Computed values

Calculations on Cu2BeGeSe4 (I-42m) with r²SCAN yield a calculated band gap of 0.00 eV.